Calculated properties

Q: What does HSE06 give for Ag4In4Se5S3 (space group P1) (-1% biaxial strain in the (001) plane)?
A: The longest distance from S to its first shell of neighbours is 2.597 Å and the strain normal to the (001) plane is 1.137 %.